As measured, LuVO4 (I41/amd) has a thermal conductivity of 9.77 W/(m K) (zircon type, along c). When zircon lutetium orthovanadate (temperature: 300, grain: 20) is calculated with DFT-PBEsol, the lattice thermal conductivity along c at 300 K by the Boltzmann equation in PBEsol is 7.04 W/(m K).
We ran DFT-PBEsol on Al2 Mg1 N4 Si1 in I-42m (temperature: 300) and found that its lattice thermal conductivity along c at 300 K by the Boltzmann equation in PBEsol is 105.15 W/(m K).